| compound | space group | functional | remark | result |
|---|---|---|---|---|
| Nb3Co3Pt2 | Pmm2 | HSE | another spin order may be lower | total moment μ_tot 5.89 μB per formula unit |
| WTaNaKO₆ | P4bm, No. 100 | r²SCAN | - | net magnetic moment 0.00 μB/formula unit |
| CsGaSe3 | P21/c | r2SCAN+rVV10 | - | magnetic moment 0.00 μB/formula unit |
| LuZr3 | Pm-3m | r²SCAN | - | total magnetic moment per formula unit 0.00 μB |
| SnPbMnO₅ | C2/m, No. 12 | r²SCAN | another spin order may be lower | net magnetic moment 3.00 μB/formula unit |
| CoCuO₂ | P4₂/mmc, No. 131 | r2SCAN+U | - | magnetic moment 0.00 μB/formula unit |
| HfAuGa | F-43m | r²SCAN | - | total magnetization per formula unit 0.00 μ_B |
| Zn₉Ni₄Ca | I4/mcm, No. 140 | r²SCAN | - | total magnetization per formula unit 0.00 μ_B |
| PtBi₂CuO₆ | R3, No. 146 | WC | another spin order may be lower | total magnetization per formula unit 0.82 μ_B |
| Be₄Ni₃Fe | P4/mmm, No. 123 | r²SCAN | - | magnetic moment 2.21 μB/formula unit |
| Mn₂BaSb₂ | I4/mmm, No. 139 | GGA-PBEsol | - | magnetic moment 0.00 μB/formula unit |
| CrAg₃F₆ | P2₁/c, No. 14 | r²SCAN | the magnetic order is undecided | magnetic moment per formula unit 3.0 μB |
| Cu₅Ag₄O₁₀ | P2/m, No. 10 | r²SCAN | - | net moment 0.00 μB/formula unit |
| fluorite-type Sn₂Pt | Fm3̄m, No. 225 | r²SCAN | - | magnetic moment 0.00 μB/formula unit |
| AgFe2IO6 | R3 | GGA-PBEsol | - | net moment 0.00 μB/formula unit |
| Ga₂Eu | Imma, No. 74 | GGA-PBE | - | net magnetic moment 7.1 μB/formula unit |
| WIn₂O₃ | P1, No. 1 | r²SCAN | - | total spin moment 0.00 μB per formula unit |
| W₂Br₃Cl₃ | P6̄2m, No. 189 | r2SCAN+U+rVV10 | - | net moment per formula unit 0.00 μB |
| Al₄GeC₂ | R3̄m, No. 166 | r²SCAN | - | total moment μ_tot 0.00 μB per formula unit |
| Au₃La₂CsSi₃ | P6̄m2, No. 187 | GGA-PBE | - | net magnetic moment 0.00 μB/formula unit |
| Rb₂Cs₃C₆ | C222₁, No. 20 | r2SCAN+rVV10 | - | magnetic moment per formula unit 0.00 μB |
| Zn₁₅CaS₁₆ | P3m1, No. 156 | r2SCANh | - | magnetic moment per formula unit 0.00 μB |
| Co₂FeSi₂ | I4/mmm, No. 139 | GGA-PBE | - | total magnetic moment 0.00 μB/formula unit |
| Rh₅La₇ | Cm, No. 8 | r²SCAN | - | net moment 0.00 μB/formula unit |